Computed values

PBEsol run on Ca1 Ga2 Li2 Sc1 [No. 164], with the lattice vectors of CaScCu₂Ga₂ finished: calculated band gap = 0.00 eV
r2SCAN run on Ni1 Pd1 Pt2 [No. 166] finished: mean Bader basin volume (Ni) = 10.3 Å³, mean Bader basin volume (Pd) = 14.5 Å³, mean Bader basin volume (Pt) = 16.2 Å³
PET-OMAD-S (machine-learned potential) run on Ag1 P2 Se2 Tl3 [No. 115] finished: volume = 27.8 Å³/atom
r2SCAN shifted to the HSE06 gap run on Ag2CdZnF8 [P-1] finished: onset of direct absorption at 1 per μm = 2.85 eV, calculated onset above band gap = 0.09 eV, onset of direct absorption at 10 per μm = 2.99 eV, direct absorption at 589 nm = 0.00 per μm, efficiency of an ideal solar cell 0.5 μm thick by direct absorption = 6.2 %
r2SCAN run on Al1 As3 Cs1 H5 O12 [No. 9] finished: elastic constant (C44) = 16.5 GPa, elastic constant (C55) = 30.3 GPa, elastic constant (C66) = 28.7 GPa, elastic constant (C15) = -2.1 GPa, elastic constant (C25) = -0.3 GPa, elastic constant (C35) = 1.4 GPa
r2SCAN run on Co1 Ga5 Gd1 [No. 123] finished: plasma frequency = 4.08 eV, rms Fermi velocity = 6.46 ×10⁵ m/s, resistivity times mean free path = 20.1 ×10⁻¹⁶ Ω m², lowest plasma frequency = 3.36 eV, highest plasma frequency = 4.39 eV, resistivity times mean free path along best axis = 17.5 ×10⁻¹⁶ Ω m²
r2SCAN run on Fe3 Ni1 [No. 123], (001) surface plane finished: surface energy = 2.44 J/m2
r2SCAN run on UOs3 [Pm-3m] finished: states at Fermi level with spin-orbit coupling = 0.67 per eV per atom